DFT results

formula	symmetry	functional	result
Zr$_{4}$IrAl	I422	r²SCAN	Zr 4d partial density of states at the Fermi level per eV per Zr atom 0.89; Ir 5d partial density of states at the Fermi level per eV per Ir atom 0.36; Al 3p partial density of states at the Fermi level per eV per Al atom 0.24
Nb$_{3}$PtN	Cmcm	r²SCAN	Nb 4d partial density of states at the Fermi level per eV per Nb atom 0.91; Pt 5d partial density of states at the Fermi level per eV per Pt atom 0.44; N 2p partial density of states at the Fermi level per eV per N atom 0.065
TiAuZn$_{4}$	P6/mmm	r²SCAN	Ti 3d partial density of states at the Fermi level per eV per Ti atom 1.62; Au 5d partial density of states at the Fermi level per eV per Au atom 0.11; Zn 3d partial density of states at the Fermi level per eV per Zn atom 0.009
Ca$_{2}$GaBi$_{4}$	I4/mmm	r2SCAN+rVV10	Ca 3d partial density of states at the Fermi level per eV per Ca atom 0.19; Ga 4s partial density of states at the Fermi level per eV per Ga atom 0.059; Ga 4p partial density of states at the Fermi level per eV per Ga atom 0.15; Bi 6s partial density of states at the Fermi level per eV per Bi atom 0.028; Bi 6p partial density of states at the Fermi level per eV per Bi atom 0.41
BaPt$_{2}$InSn	P4/nmm	r²SCAN	Ba 5d partial density of states at the Fermi level per eV per Ba atom 0.41; Pt 5d partial density of states at the Fermi level per eV per Pt atom 0.23; In 5s partial density of states at the Fermi level per eV per In atom 0.097; In 5p partial density of states at the Fermi level per eV per In atom 0.38; Sn 5s partial density of states at the Fermi level per eV per Sn atom 0.037; Sn 5p partial density of states at the Fermi level per eV per Sn atom 0.49
ScPdAgIn	F-43m	r²SCAN	Sc 3d partial density of states at the Fermi level per eV per Sc atom 0.97; Pd 4d partial density of states at the Fermi level per eV per Pd atom 0.24; Ag 4d partial density of states at the Fermi level per eV per Ag atom 0.079; In 5s partial density of states at the Fermi level per eV per In atom 0.032; In 5p partial density of states at the Fermi level per eV per In atom 0.53
Mg$_{4}$Rh$_{2}$AlSi	P-6m2	r²SCAN	Rh 4d partial density of states at the Fermi level per eV per Rh atom 0.33; Al 3p partial density of states at the Fermi level per eV per Al atom 0.62; Si 3p partial density of states at the Fermi level per eV per Si atom 0.51
EuAl$_{3}$CmO$_{7}$	Cmm2	r²SCAN	Eu 5d partial density of states at the Fermi level per eV per Eu atom 0.003; Eu 4f partial density of states at the Fermi level per eV per Eu atom 0.57; Al 3p partial density of states at the Fermi level per eV per Al atom 0.00; curium 6d projected DOS at the Fermi energy per eV per curium atom 0.001; curium 5f projected DOS at the Fermi energy per eV per curium atom 0.003; O 2p partial density of states at the Fermi level per eV per O atom 0.001